Computed values

Crystal & Symmetry & Theory & Result \\
\hline
SrLu2S4 & Pnma & DFT (r2SCAN) & elastic constant C$_{44}$ 46.3 GPa; elastic constant C$_{55}$ 31.6 GPa; elastic constant C$_{66}$ 35.7 GPa \\
La(SeO$_3$)F & P2$_1$/c & DFT (r2SCAN) & elastic constant C$_{46}$ -7.6 GPa \\
TiCoPtGa & F-43m & DFT (r2SCAN) & elastic constant C$_{11}$ 236 GPa; elastic constant C$_{12}$ 167 GPa; elastic constant C$_{44}$ 119 GPa \\
ZrRhGe & Pnma & DFT (r2SCAN) & elastic constant C$_{11}$ 272 GPa; elastic constant C$_{12}$ 121 GPa; elastic constant C$_{13}$ 112 GPa; elastic constant C$_{22}$ 266 GPa; elastic constant C$_{23}$ 152 GPa; elastic constant C$_{33}$ 302 GPa \\
C$_{26}$H$_{46}$O$_4$ & P-1 & r²SCAN+rVV10 & elastic constant C$_{11}$ 32.4 GPa; elastic constant C$_{12}$ 6.6 GPa; elastic constant C$_{13}$ 21.6 GPa; elastic constant C$_{22}$ 25.3 GPa; elastic constant C$_{23}$ 5.5 GPa; elastic constant C$_{33}$ 21.4 GPa \\
MgV$_2$Pt$_9$ & P4/mmm & DFT (r2SCAN) & elastic constant C$_{11}$ 351 GPa; elastic constant C$_{12}$ 185 GPa; elastic constant C$_{13}$ 181 GPa; elastic constant C$_{33}$ 346 GPa; elastic constant C$_{44}$ 123 GPa; elastic constant C$_{66}$ 130 GPa \\
EuBi$_2$O$_4$I & P4/mmm & DFT (r2SCAN) & elastic constant C$_{11}$ 159 GPa; elastic constant C$_{12}$ 77.2 GPa; elastic constant C$_{13}$ 32.6 GPa; elastic constant C$_{33}$ 80.5 GPa; elastic constant C$_{44}$ 26.4 GPa; elastic constant C$_{66}$ 73.7 GPa \\
La2MgCoAl & P4/mmm & DFT (r2SCAN) & elastic constant C$_{11}$ 86.1 GPa; elastic constant C$_{12}$ 22.5 GPa; elastic constant C$_{13}$ 33.4 GPa; elastic constant C$_{33}$ 116 GPa; elastic constant C$_{44}$ 23.1 GPa; elastic constant C$_{66}$ 11.1 GPa \\
CsMnCl$_3$ & R-3m & r²SCAN+U+rVV10 & elastic constant C$_{11}$ 42.8 GPa; elastic constant C$_{12}$ 14.7 GPa; elastic constant C$_{13}$ 13.2 GPa; elastic constant C$_{33}$ 56.5 GPa; elastic constant C$_{44}$ 11.3 GPa; elastic constant C$_{14}$ 0.8 GPa \\
C$_6$H$_{11}$N$_7$O$_4$ & P-1 & r²SCAN+rVV10 & elastic constant C$_{44}$ 16.3 GPa; elastic constant C$_{55}$ 3.7 GPa; elastic constant C$_{66}$ 5.6 GPa; elastic constant C$_{14}$ -2.2 GPa; elastic constant C$_{15}$ 0.1 GPa; elastic constant C$_{16}$ 1.3 GPa \\
Sc$_4$Fe$_3$Ga$_{16}$ & P4/mmm & DFT (r2SCAN) & elastic constant C$_{11}$ 154 GPa; elastic constant C$_{12}$ 71.6 GPa; elastic constant C$_{13}$ 55.7 GPa; elastic constant C$_{33}$ 174 GPa; elastic constant C$_{44}$ 45.9 GPa; elastic constant C$_{66}$ 75.0 GPa \\
Sr$_2$Cu$_2$HfS$_5$ & C2/m & DFT (r2SCAN) & elastic constant C$_{11}$ 98.2 GPa; elastic constant C$_{12}$ 39.8 GPa; elastic constant C$_{13}$ 48.9 GPa; elastic constant C$_{22}$ 149 GPa; elastic constant C$_{23}$ 30.4 GPa; elastic constant C$_{33}$ 88.9 GPa \\